HSE06 (on a learned potential's structures, which DFT didn't relax again where its forces were small, with any size correction from that potential's own relaxations, and in HSE06's lattice) predicts that Sr2CuTeO6 (space group I4/m, no. 87) has a migration barrier for O by vacancies along the easiest path, by HSE06 of 1.55 eV.